PbMgMnBr6 (P-31c) by r²SCAN+U+rVV10 -> average Bader volume of Pb 25.5 Å^3, average Bader volume of Mg 5.9 Å^3, average Bader volume of Mn 12.2 Å^3, average Bader volume of Br 36.8 Å^3
C10H10AuN2S8 (P-1, #2) by r²SCAN+rVV10 -> average Bader volume of N 17.7 Å^3, average Bader volume of H 6.6 Å^3, average Bader volume of Au 21.1 Å^3, average Bader volume of C 9.1 Å^3, average Bader volume of S 23.7 Å^3
As2Ba2OSr2 (I4/mmm, #139) by r²SCAN+rVV10 -> average Bader volume of Ba 30.2 Å^3, average Bader volume of Sr 18.4 Å^3, average Bader volume of As 45.8 Å^3, average Bader volume of O 16.0 Å^3
Li10O10PbSi2 (C2/m, #12) by r2SCAN -> average Bader volume of Li 3.0 Å^3, average Bader volume of Pb 24.2 Å^3, average Bader volume of Si 2.8 Å^3, average Bader volume of O 16.7 Å^3
C20H20CoN2O8 (P-1, #2) by r²SCAN+rVV10 -> average Bader volume of N 13.1 Å^3, average Bader volume of H 5.0 Å^3, average Bader volume of Co 9.2 Å^3, average Bader volume of C 9.3 Å^3, average Bader volume of O 15.1 Å^3
InSnSe (I4/mmm) by r²SCAN+rVV10 -> average Bader volume of In 21.4 Å^3, average Bader volume of Sn 26.8 Å^3, average Bader volume of Se 29.5 Å^3
Li2O6PuTl (R3, #146) by r2SCAN -> average Bader volume of Li 3.2 Å^3, average Bader volume of Tl 15.4 Å^3, average Bader volume of Pu 13.0 Å^3, average Bader volume of O 14.2 Å^3
Ni3NpRb2S6 (Fmmm, #69) by r2SCAN -> average Bader volume of Rb 27.7 Å^3, average Bader volume of Ni 14.1 Å^3, average Bader volume of Np 19.4 Å^3, average Bader volume of S 27.6 Å^3
Pa8HfS17 (C2/m) by r2SCAN -> average Bader volume of Pa 19.5 Å^3, average Bader volume of Hf 12.0 Å^3, average Bader volume of S 25.0 Å^3
Ir2TaW (P4/mmm, #123) by r2SCAN -> average Bader volume of Ta 12.0 Å^3, average Bader volume of W 14.0 Å^3, average Bader volume of Ir 17.7 Å^3
AuBaTe2 (I-42d, #122) by r²SCAN+rVV10 -> average Bader volume of Ba 29.0 Å^3, average Bader volume of Au 26.3 Å^3, average Bader volume of Te 37.6 Å^3
Ga4Y2Zr3 (P2_1/c, #14) by r2SCAN -> average Bader volume of Y 17.2 Å^3, average Bader volume of Zr 17.7 Å^3, average Bader volume of Ga 27.0 Å^3
Ag2Al3NiSc2Zr (Amm2, #38) by r2SCAN -> average Bader volume of Sc 11.7 Å^3, average Bader volume of Zr 15.9 Å^3, average Bader volume of Ni 26.1 Å^3, average Bader volume of Ag 28.1 Å^3, average Bader volume of Al 12.8 Å^3
CLa5S4 (I4/m, #87) by r2SCAN -> average Bader volume of La 22.4 Å^3, average Bader volume of C 22.9 Å^3, average Bader volume of S 28.3 Å^3
LiBa2CoH6 (P-3m1) by r2SCAN -> average Bader volume of Li 3.1 Å^3, average Bader volume of Ba 26.2 Å^3, average Bader volume of Co 12.4 Å^3, average Bader volume of H 9.7 Å^3
C14 Laves phase Cu3Mg2Si by r2SCAN -> average Bader volume of Mg 5.8 Å^3, average Bader volume of Cu 17.3 Å^3, average Bader volume of Si 20.3 Å^3